Computed values

Task: estimate the DFT-r2SCAN result for ZrFe2P2 (space group I4/mmm, no. 139).
Answer: optical absorption per unit volume of a small spherical particle in water between 400 and 700 nm 14 μm²/μm³ and optical absorption per unit volume of a small spherical particle in water between 700 and 1350 nm 6.4 μm²/μm³